DFT results

Formula  Symmetry  System  Theory  Mean IS (vs. metallic Ru) [mm/s]
LiV4Ru5  P4/mmm  99Ru Mössbauer effect  DFT-r2SCAN  0.06
Y3RuO6  R-3  99Ru Mössbauer effect  DFT-r2SCAN  -0.47